Task: estimate the mTASK result for Ba2TlNbO6 (C2/m).
Answer: mean electron effective mass 0.29 electron masses

Task: estimate the r2SCAN+rVV10 result for Na3SbTeSe3 (13-41) (No. 160).
Answer: surface energy 0.3 J/m²

Task: estimate the r2SCAN+rVV10 with HSE06 band edges result for the CaWO4 (001) (I41/a)/ZrO2 (100) (Pca21) heterojunction.
Answer: valence offset (film less substrate) -0.40 eV and conduction offset (film less substrate) -0.32 eV

Task: estimate the r2SCAN+rVV10 result for Ga2BiP (No. 122).
Answer: volume 25 Å³ per atom

Q: What does r2SCAN meta-GGA give for BaCe2ZnS5 (101) (No. 140) (outermost layer a half-occupied layer of S, subsurface S and Ce)?
A: The surface energy is 0.7 J/m².

Q: What does r2SCAN+rVV10 give for BaSr2Sb2 (No. 164)?
A: The field gradient Vzz (Ba) is 2.06 ×10²¹ V/m², the field gradient's asymmetry (Ba) is 0.00, the quadrupole coupling size (Ba) is 11.8 MHz, the highest NQR line (Ba) is 5.88 MHz, the field gradient Vzz (Sr) is 2.35 ×10²¹ V/m² and the field gradient's asymmetry (Sr) is 0.00.

Task: estimate the r2SCAN meta-GGA result for MgRh3O6 (No. 10).
Answer: density 6.54 g/cm³, energy above competing phases 73 meV/atom, cohesive energy 4.77 eV/atom and states at Fermi level 0.38 per eV per atom

Task: estimate the r2SCAN+rVV10 result for Ti2AuZnSb3 (No. 156).
Answer: net magnetic moment 0.0 μB per atom

Q: What does r2SCAN meta-GGA give for BaAg3Cd2 (21-31) (No. 191)?
A: The surface energy is 0.7 J/m².

Task: estimate the r2SCAN meta-GGA result for Ag3Br2F (No. 36).
Answer: volume 22 Å³ per atom

Task: estimate the r2SCAN meta-GGA result for chalcopyrite AgAlSe2 (I-42d).
Answer: static dielectric constant 8

Task: estimate the DFT (PBEsol) result for L12 TiPd3.
Answer: lowest optical phonon at the zone centre (negative if imaginary) 143.9 cm⁻¹

In experiments on unstrained BeO (wurtzite, P63mc), the band gap is 10.63 eV (77 K, direct).
Task: estimate the mBEEF result for beta-BeO ((100) in-plane biaxial strain of +1%).
Answer: computed band gap 8.3 eV

Q: What does r2SCAN+U give for MgVO2 (No. 227)?
A: The elastic constant (C11) is 368 GPa, the elastic constant (C12) is 79.6 GPa and the elastic constant (C44) is 103 GPa.

Q: What does MACE-MPA-0 (machine-learned potential) give for NaLi2MoF6 (R-3) (-1.5% uniaxial strain along [0001]) (remark: without LO-TO splitting)?
A: The highest zone-center phonon frequency is 501 cm⁻¹.

Task: estimate the r2SCAN+U result for CoPtSbO6 (No. 102).
Answer: nearest neighbours (Co–O) 1.98 Å, nearest neighbours (Pt–O) 1.99 Å and nearest neighbours (Sb–O) 1.99 Å

Q: What does r2SCAN meta-GGA give for TaMnRuSi (No. 216)?
A: The bulk modulus is 274 GPa.

Task: estimate the r2SCAN meta-GGA result for Mg2PaPuO8 (No. 65).
Answer: energy above hull 51 meV/atom, cohesive energy 5.95 eV/atom, density 7.13 g/cm³ and formation energy with spin-orbit coupling -3.025 eV/atom

Task: estimate the r2SCAN meta-GGA result for Zr5AlSb3 (10-10) (No. 193) (outermost layer Sb, subsurface Zr).
Answer: work function 4.1 eV

Q: What does r2SCAN meta-GGA give for RhSi3P2 (P1) (remark: signs depend on the cell's orientation)?
A: The piezoelectric strain coefficient (d31) is 0.0 pC/N, the piezoelectric strain coefficient (d32) is -0.1 pC/N, the piezoelectric strain coefficient (d33) is -0.1 pC/N, the piezoelectric strain coefficient (d34) is -0.9 pC/N, the piezoelectric strain coefficient (d35) is -0.5 pC/N and the piezoelectric strain coefficient (d36) is -0.5 pC/N.

Task: estimate the HSE06 hybrid DFT result for Ba2LaTaO6 (No. 14) (temperature: 300).
Answer: lattice thermal conductivity along c at 300 K by the Boltzmann equation in HSE06 1.09 W/(m K)

Task: estimate the r2SCAN with HSE06 band edges result for a Pb contact on ZnTe (110) (remark: this method failed a lab check: a barrier's change between two contacts on one III–V crystal; this method failed a lab check: a barrier's change between two nitrides or other such compounds on Si or Ge).
Answer: electron barrier 1.18 eV and hole barrier 0.78 eV

Q: What does r2SCAN meta-GGA give for La3MnAlS7 (No. 173) (temp. 300 K)?
A: The median free path (heat carriers) is 57 nm, the median speed (heat carriers) is 2.5 km/s and the median lifetime (heat carriers) is 15 ps.

Q: What does r2SCAN+rVV10 give for NiTe2 (0001) (P-3m1)/Er (10-11) (P63/mmc)?
A: The work of separation is 2.60 J/m², the shortest distance across is 2.89 Å and the contact potential is 1.37 eV.